Calculated properties

## Zr3HfSe8 (#115)
MACE-MPA-0 (machine-learned potential) results
conventional cell volume (12 atoms): 291.0 Å³